1. Be4NpN4 (space group I4/m): r2SCAN meta-GGA shear modulus of elasticity 138.6 GPa, Young modulus 342 GPa